Simulation summary

| formula | symmetry | system | method | remark | result | measured |
|---|---|---|---|---|---|---|
| Cs2TiBr6 | Fm-3m | - | r2SCAN+rVV10 | - | convex hull distance ΔE_hull 0.0 meV/atom; E_coh per atom 3.47 eV per atom; density 4.40 g cm⁻³ | - |
| Ba2TaWO6 | No. 225 | - | r2SCAN+U | - | Vzz at the Ba nucleus -0.017 ×10²¹ V/m²; EFG asymmetry parameter η at the Ba site 0.00; Ba quadrupolar coupling magnitude 0.097 MHz; frequency of the uppermost Ba NQR line 0.048 MHz; Vzz at the Ta nucleus -0.20 ×10²¹ V/m²; EFG asymmetry parameter η at the Ta site 0.00 | - |
| Sr2P2O7 | No. 12 | [001]–[010] shear strain: +3.38% | r2SCAN+D4 | - | static dielectric constant 8.3 | unstrained Sr2P2O7 (α, Pnma): static permittivity 7.1 (ceramic, at microwave frequency) |
| Cd3HgZn2Te6 | Cm | - | r2SCAN+SOC | doubtful: it includes the strain energy of another functional's geometry | E_form -0.49 eV per atom | - |
| Sn10SSeTe8 | No. 12 | - | DFT (PBEsol) | - | density 6.476 g cm⁻³; average nearest-neighbor distance ⟨dNN⟩ 3.035 Å; unit-cell parameter a 31.23 Å; lattice parameter b 4.387 Å; c-axis lattice parameter 8.768 Å; β angle of the conventional unit cell 98.07 deg | - |
| BaNiRuP2 | No. 119 | - | r2SCAN meta-GGA | - | ε″ (interband, 3 eV) 8.9; ε″ (interband, 5 eV) 7.1 | - |
| MgYAuCu | No. 216 | (110) surface plane, t_film = 9.5 Å | r2SCAN+D3(BJ) | - | work function 3.27 eV | - |
| Ba2Au5Ag5 | No. 47 | neutral Ag vacancy (next to 3 Ag and 5 Au), supercell of 24 atoms | r2SCAN meta-GGA | - | DOS near EF (about ±0.4 eV) 0.366 states/eV per atom | - |
| Ca3Pd3Zn | No. 63 | - | r2SCAN meta-GGA | - | Re εr at 633 nm wavelength -6.0; imaginary part of the dielectric function at 633 nm 8.3 | - |
| Zr2RhAl3 | No. 166 | - | r2SCAN meta-GGA | - | Vzz at the Zr nucleus -0.26 ×10²¹ V/m²; EFG asymmetry parameter η at the Zr site 0.00; Zr quadrupolar coupling magnitude 1.11 MHz; frequency of the uppermost Zr NQR line 0.332 MHz; Vzz at the Rh nucleus 4.81 ×10²¹ V/m²; EFG asymmetry parameter η at the Rh site 0.00 | - |
| MgZnTe2 | No. 31 | negative charge carriers (e⁻) | HSE06 + SOC | - | (S²σ/τ)_max at room temperature 4.6 ×10¹⁰ W/(m K² s); (S²σ/τ)_max at T = 600 K 24 ×10¹⁰ W/(m K² s); (S²σ/τ)_max at T = 900 K 54 ×10¹⁰ W/(m K² s) | - |
| C4H6N2O6 | No. 2 | - | r2SCAN+rVV10 | - | effective mass of electrons at an angle of 8° to [011] 2.6 m_e; effective mass of electrons at an angle of 20° to [11−1] 14 m_e | - |
| SrZnOS | No. 63 | - | r2SCAN meta-GGA | - | mean atomic volume 17.6 Å³/atom | - |
| Ba3Ru2O9 | No. 166 | - | r2SCAN meta-GGA | - | density 6.53 g cm⁻³; decomposition energy (negative if stable) 15 meV/atom; E_coh per atom 5.18 eV per atom; density of states at the Fermi level 0.48 per eV per atom | - |
| Cs2KAmBr6 | Fm-3m | - | r2SCAN+rVV10 | - | unsigned on-site spin magnetic moment (Am, w/ SOC) 5.62 μ_B; total spin moment (SOC included) 5.84 μB per formula unit | - |
| KBrCl2 | No. 166 | - | HSE06 hybrid DFT | - | E_form -1.06 eV per atom | - |